Calculated properties

1. zircon-type erbium vanadate: HSEsol cell volume V (Z = 4) 302.6 Å³
2. Ga5As4Sb (R3m): GFN1-xTB (tight binding) cell volume V (hexagonal axes, 30 atoms) 752.2 Å³
3. Ga3ZnSc2 (Fmmm): r²SCAN cell volume V (Z = 8) 833.8 Å³, volume per atom 17.37 Å³
4. PbSn2Si5 (Pm): LDA cell volume V 196.4 Å³, number of atoms in the cell 8
5. BaO (P63mc): rev-vdW-DF2 cell volume V 193.1 Å³, number of atoms in the cell 8, volume per atom 24.14 Å³
6. InAl3O6 (R3): PBE cell volume V (hexagonal axes, 30 atoms) 292.1 Å³
7. Ruddlesden-Popper ZrBa2O4: r²SCAN cell volume V (Z = 2) 237.3 Å³
8. AlSiCN (Pca21): r²SCAN cell volume V (Z = 4) 166.2 Å³